Formula & Symmetry & Method & Permittivity at 633 nm (ε1) & Permittivity at 633 nm (ε2) \\
\hline
CaLa3Sb4 & Pm-3m, No. 221 & r2SCAN+rVV10 & 5.7 & 6.9 \\
LaAuGe3 & I4mm & DFT-r2SCAN & -8.0 & 35 \\
La3MgSn12 & P4/mmm, No. 123 & DFT-r2SCAN & -22 & 21 \\
Y2FeRh4B4 & Fmmm, No. 69 & DFT-r2SCAN & 4.5 & 23 \\